DFT results

Within r²SCAN, on the structure from HSE06, of the electrons alone, at long wavelengths, LuBi2O4Cl [P4/mmm] is found to have a refractive index from the r2SCAN meta-GGA of 2.250 and an optical birefringence from the r2SCAN functional of 0.134.

Within r²SCAN, on the structure from r²SCANh, of the electrons alone, at long wavelengths, rock-salt GaN [Fm-3m] is found to have a refractive index from the r2SCAN meta-GGA of 2.685 and an optical birefringence from the r2SCAN functional of 0.000. Experiment gives GaN (wurtzite, P63mc) a refractive index of 2.33 (visible range).

Within r²SCAN, on the structure from r²SCAN+rVV10, of the electrons alone, at long wavelengths, HgPt(CN)2 [Pmn21] is found to have a refractive index from the r2SCAN meta-GGA of 2.673 and an optical birefringence from the r2SCAN functional of 0.878.

Within r²SCAN, on the structure from r²SCAN+rVV10, of the electrons alone, at long wavelengths, SbAsO3 [C2/c] is found to have a refractive index from the r2SCAN meta-GGA of 2.035 and an optical birefringence from the r2SCAN functional of 0.206.

LuCu5S4 [C2/c] was studied in r²SCAN, on the structure from r²SCAN, of the electrons alone, where its refractive index from the r2SCAN meta-GGA equals 3.039 and its optical birefringence from the r2SCAN functional equals 0.240.